MnO2Zn (Pna21, no. 33) was studied in r2SCAN+U, where its bulk over shear modulus equals 4.18, its longitudinal sound speed equals 5.92 km/s, its transverse sound speed equals 2.52 km/s, its mean sound speed equals 2.85 km/s, its Debye temperature equals 365 K and its minimum lattice thermal conductivity equals 1.1 W/(m K). Within r2SCAN+U+rVV10, Br9Cr2Cs3 (P63/mmc, no. 194) is found to have a bulk over shear modulus of 1.72, a longitudinal sound speed of 2.47 km/s, a transverse sound speed of 1.41 km/s, a mean sound speed of 1.57 km/s, a Debye temperature of 147 K and a minimum lattice thermal conductivity of 0.29 W/(m K). Ag3Ba2Bi4Y (P-4m2, no. 115) was studied in r2SCAN+rVV10 (remark: metallic, and in good metals electrons carry most of the heat), where its bulk over shear modulus equals 2.74, its longitudinal sound speed equals 2.89 km/s, its transverse sound speed equals 1.43 km/s, its mean sound speed equals 1.61 km/s, its Debye temperature equals 153 K and its minimum lattice thermal conductivity equals 0.33 W/(m K). SrAu3Sn2 (C2/m) was studied in DFT (r2SCAN) (remark: metallic, and in good metals electrons carry most of the heat), where its bulk over shear modulus equals 4.47, its longitudinal sound speed equals 2.90 km/s, its transverse sound speed equals 1.20 km/s, its mean sound speed equals 1.36 km/s, its Debye temperature equals 142 K and its minimum lattice thermal conductivity equals 0.36 W/(m K). Cr5Mn (Cmmm, no. 65) was studied in DFT (r2SCAN) (remark: metallic, and in good metals electrons carry most of the heat), where its bulk over shear modulus equals 0.91, its longitudinal sound speed equals 5.39 km/s, its transverse sound speed equals 3.60 km/s, its mean sound speed equals 3.94 km/s, its Debye temperature equals 494 K and its minimum lattice thermal conductivity equals 1.2 W/(m K). Within r2SCAN+U, Ba2FeO5Y (Cmc21, no. 36) is found to have a bulk over shear modulus of 2.32, a longitudinal sound speed of 4.61 km/s, a transverse sound speed of 2.41 km/s, a mean sound speed of 2.70 km/s, a Debye temperature of 315 K and a minimum lattice thermal conductivity of 0.81 W/(m K). AlFeRuV (F-43m, no. 216) was studied in DFT (r2SCAN), where its bulk over shear modulus equals 1.70, its longitudinal sound speed equals 7.45 km/s, its transverse sound speed equals 4.28 km/s, its mean sound speed equals 4.75 km/s, its Debye temperature equals 612 K and its minimum lattice thermal conductivity equals 1.7 W/(m K). Mg8Ni2Pt (C2/m, no. 12) was studied in DFT (r2SCAN) (remark: metallic, and in good metals electrons carry most of the heat), where its bulk over shear modulus equals 2.33, its longitudinal sound speed equals 4.49 km/s, its transverse sound speed equals 2.35 km/s, its mean sound speed equals 2.62 km/s, its Debye temperature equals 300 K and its minimum lattice thermal conductivity equals 0.75 W/(m K). λ-lanthanum borate was studied in DFT (r2SCAN), where its bulk over shear modulus equals 2.18, its longitudinal sound speed equals 5.86 km/s, its transverse sound speed equals 3.12 km/s, its mean sound speed equals 3.49 km/s, its Debye temperature equals 449 K and its minimum lattice thermal conductivity equals 1.3 W/(m K). Al2Sc2Y (P4/mbm, no. 127) was studied in DFT (r2SCAN) (remark: metallic, and in good metals electrons carry most of the heat), where its bulk over shear modulus equals 1.29, its longitudinal sound speed equals 6.10 km/s, its transverse sound speed equals 3.77 km/s, its mean sound speed equals 4.16 km/s, its Debye temperature equals 437 K and its minimum lattice thermal conductivity equals 0.95 W/(m K). Within DFT (r2SCAN), Au6GaY (C2/m, no. 12) (remark: metallic, and in good metals electrons carry most of the heat) is found to have a bulk over shear modulus of 5.95, a longitudinal sound speed of 3.09 km/s, a transverse sound speed of 1.15 km/s, a mean sound speed of 1.30 km/s, a Debye temperature of 147 K and a minimum lattice thermal conductivity of 0.43 W/(m K). BaGeS4Si (P21/m, no. 11) was studied in r2SCAN+rVV10, where its bulk over shear modulus equals 2.10, its longitudinal sound speed equals 3.80 km/s, its transverse sound speed equals 2.05 km/s, its mean sound speed equals 2.29 km/s, its Debye temperature equals 232 K and its minimum lattice thermal conductivity equals 0.51 W/(m K). Within DFT (r2SCAN), Bi3Ga3Zr10 (P-62m, no. 189) (remark: metallic, and in good metals electrons carry most of the heat) is found to have a bulk over shear modulus of 2.06, a longitudinal sound speed of 4.70 km/s, a transverse sound speed of 2.55 km/s, a mean sound speed of 2.85 km/s, a Debye temperature of 303 K and a minimum lattice thermal conductivity of 0.69 W/(m K). Within DFT (r2SCAN), GePdU (Pnma, no. 62) (remark: metallic, and in good metals electrons carry most of the heat) is found to have a bulk over shear modulus of 2.24, a longitudinal sound speed of 3.77 km/s, a transverse sound speed of 1.99 km/s, a mean sound speed of 2.23 km/s, a Debye temperature of 244 K and a minimum lattice thermal conductivity of 0.58 W/(m K). F5LaV (C2/c, no. 15) was studied in r2SCAN+U, where its bulk over shear modulus equals 3.15, its longitudinal sound speed equals 5.37 km/s, its transverse sound speed equals 2.54 km/s, its mean sound speed equals 2.85 km/s, its Debye temperature equals 332 K and its minimum lattice thermal conductivity equals 0.88 W/(m K). Within DFT (r2SCAN), Sc2FeAl4Ge2 (I4/mmm) (remark: metallic, and in good metals electrons carry most of the heat) is found to have a bulk over shear modulus of 1.60, a longitudinal sound speed of 6.48 km/s, a transverse sound speed of 3.78 km/s, a mean sound speed of 4.19 km/s, a Debye temperature of 486 K and a minimum lattice thermal conductivity of 1.2 W/(m K).